Formula; Space group; Theory; Remark; Result; experiment
alpha-N; No. 205; r2SCAN+D3(BJ); doubtful: the cell is unstable against strain in DFT; "C11 -2.27 GPa; C12 5.02 GPa; C44 0.90 GPa"; C11 = 2.8 GPa (α, 10 K), C12 = 2 GPa (α, 10 K), C44 = 1.35 GPa (α, 15 K, ultrasonic)
CuNO3; No. 167; MACE-MPA-0+D3(BJ) (machine-learned potential); -; "C11 89.67 GPa; C12 84.69 GPa; C13 44.04 GPa; C33 114.4 GPa; C44 7.73 GPa"; -
AuAl; No. 198; EAM (force field); doubtful: the cell is unstable against strain in DFT; "C11 25.43 GPa; C12 119.0 GPa; C44 3.43 GPa"; -
Cs; Im-3m; RPBE; from a calculation that gave no moduli; "C11 1.8 GPa; C12 1.6 GPa; C13 1.6 GPa; C33 1.8 GPa; C44 1.2 GPa; C66 1.2 GPa"; C11 = 2.47 GPa (bcc), C12 = 2.06 GPa (cubic, single crystal, 78 K), C44 = 1.48 GPa (bcc, single crystal, 78 K)